DFT results

## RbNaNbCl6 (P-31c)
r2SCAN+rVV10 shifted to the HSE06 gap results
n⊥c (λ = 589 nm): 1.68
n (E ∥ c, λ = 589 nm): 1.72

## tetragonal Cs2TiI2Br4 (I4/mmm, tetragonal)
r2SCAN+rVV10 shifted to the HSE06 gap results
n⊥c (λ = 589 nm): 2.38
n (E ∥ c, λ = 589 nm): 2.59